With DFT (r2SCAN), we obtain for Sc3ZrAl2 [P4/mmm] an unsigned quadrupole coupling constant (QCC) of Al of 2.51 MHz and a position of the highest-frequency peak in the aluminum NQR spectrum of 0.754 MHz.
With hybrid DFT (HSE06), we obtain for hexagonal ordered WTe1.5Se0.5 [P-6m2] a calculated lowest direct bandgap of 0.57 eV, a calculated electronic band gap Eg with SOC included of 0.29 eV and a calculated spin-orbit-corrected direct band-gap energy of 0.29 eV.